ScOsO₄ (P2₁/c, monoclinic) by DFT (r2SCAN) -> cohesive energy with SOC 6.12 eV per atom